At the r2SCAN level, NdCu4Ag (F-43m) shows a reflectance (450 nm) of 50 %, a reflectance (550 nm) of 57 %, a reflectance (633 nm) of 58 % and a reflectance (650 nm) of 59 %.
According to HSE06, Ge_{Ga}-V_{Ga} in beta-Ga2O3 (remark: the host may rearrange around Ge_Ga–v_Ga(+1); v_Ga can rearrange into a lower defect) has a binding energy (positive if they attract) (Ge_Ga(+1) + v_Ga(0) → Ge_Ga–v_Ga(+1)) of 0.01 eV.